Zr8PdP4Se8 (space group #166) | r²SCAN | magnetic moment: 0.00 μB/formula unit
In3AlO6 (space group Ia-3) | r2SCAN+rVV10 | magnetic moment: 0.00 μB/formula unit
Mo2Tc (space group I4/mmm) | r²SCAN | magnetic moment: 0.00 μB/formula unit
CrBaN2 (space group #122) | r²SCAN | magnetic moment: 2.0 μB/formula unit
Tl5Ag(PO4)2 (space group P1) | r2SCAN+rVV10 | magnetic moment: 0.00 μB/formula unit
MgLuLa2Si2O9F (space group #1) | r²SCAN | magnetic moment: 0.00 μB/formula unit
MnZn2PN4 (space group #38) | HSE | magnetic moment: 0.00 μB/formula unit
Hg2CrO5 (space group P21/m) | r2SCAN+U | magnetic moment: 0.00 μB/formula unit
Ni3Fe6Ru2Ir (space group #65) | GGA-PBEsol (remark: another spin order may be lower) | magnetic moment: 15.90 μB/formula unit
PdIrFe4Ge2 (space group #115) | mBEEF (remark: another spin order may be lower) | magnetic moment: 10.38 μB/formula unit
Al4FeCo (space group #123) | HSE (remark: other calculations of this phase find no net moment) | magnetic moment: 1.00 μB/formula unit
monoclinic Cu2SiS3 | r²SCAN | magnetic moment: 0.00 μB/formula unit
Co3O4 (space group Pmma) | r²SCAN | magnetic moment: 0.00 μB/formula unit
RbInMo6Se6 (space group P-6) | r²SCAN | magnetic moment: 0.00 μB/formula unit
Cu2Sr3F12 (space group #230) | r²SCAN (remark: the magnetic order is undecided) | magnetic moment: 0.00 μB/formula unit
CuCo3O (space group #221) | BEEF-vdW (remark: another spin order may be lower) | magnetic moment: 3.93 μB/formula unit